{"compound": "(010) AgAlSeS surface", "space_group": "Cc", "system": "AgSe-terminated, with Al beneath, from the bulk band edges", "method": "HSE06", "surface ionization potential (IP) [eV]": 6.6}